Simulation summary

chalcopyrite InGaSb2 by r2SCAN => unit cell volume 509.4 Å³, number of formula units Z 4
InAsO4 (I41/amd, tetragonal) by r2SCAN => unit cell volume 292.0 Å³, number of atoms in the cell 24